DFT results

GdYN2 (space group R-3m) by r2SCAN meta-GGA => K_0 165 GPa